{"compound": "NaMoSiO5", "space_group": "C2/c", "method": "r2SCAN+U shifted to the HSE06 gap", "zero-frequency electronic refractive index": 2.26, "electronic dielectric constant": 5.12, "n(589 nm)": 1.83, "Δn (long-wavelength limit)": 0.493, "birefringence at a wavelength of 589 nm": 0.550, "E_onset (direct absorption, α = 1/μm) [eV]": 1.33}
{"compound": "a-Hf33.33O66.67", "system": "interstitial boron atom (B_i)", "method": "HSE06", "remark": "this method missed its lab check; a learned potential made the glass", "spread (1σ) across sites of the vertical defect level above E_v for charge +2 to +3 [eV]": 0.71, "spread (1σ) across sites of the vertical defect level above E_v for charge +1 to +2 [eV]": 0.27}
{"compound": "SnCdAg2Te3S", "space_group": "#8", "system": "absolute temperature 300 K", "method": "r2SCAN+rVV10", "lattice contribution to the thermal conductivity [W m⁻¹ K⁻¹]": 0.70, "lattice contribution to thermal conductivity in the isotopically pure limit [W m⁻¹ K⁻¹]": 0.71, "κ_ph with boundary scattering for 100 nm grains [W m⁻¹ K⁻¹]": 0.52, "phonon thermal diffusivity [mm²/s]": 0.54, "C_V [MJ/(m³ K)]": 1.30, "C_v-weighted anharmonic phonon linewidth as % of frequency": 6.3}
{"compound": "ZnRbIF2", "space_group": "#63", "method": "r2SCAN+rVV10", "number of electrons in occupied 2p states per F atom": 5.8, "occupied F 2p band center relative to the valence band maximum [eV]": -4.04}
{"compound": "RuTi2Zr", "space_group": "#71", "method": "r2SCAN", "magnitude of e²qQ/h at the Ti site [MHz]": 14.1, "highest pure quadrupole resonance frequency of titanium [MHz]": 3.00, "EFG tensor eigenvalue V_zz for Ru [×10²¹ V/m²]": 2.09, "EFG asymmetry parameter η at the Ru site": 0.30, "magnitude of e²qQ/h at the Ru site [MHz]": 23.2, "highest pure quadrupole resonance frequency of ruthenium [MHz]": 6.85}
{"compound": "La2Te4O11", "space_group": "#15", "method": "r2SCAN", "calculated minimum vertical band gap in the presence of SOC [eV]": 4.02}
{"compound": "amorphous 62Al2O3·38Y2O3", "method": "r2SCAN+rVV10", "remark": "a learned potential made the glass; this method failed its lab check; its conductivities tend to be low", "AF thermal conductivity at 300 K [W m⁻¹ K⁻¹]": 1.03, "thermal diffusivity α at 300 K [mm²/s]": 0.435}
{"compound": "Sn2Ge2S3Se", "space_group": "#8", "system": "(001) in-plane biaxial strain of +2%, no out-of-plane cell relaxation", "method": "PBEsol", "⟨d_NN⟩ [Å]": 2.624, "minimum first-shell coordination distance d_min of Ge [Å]": 2.469}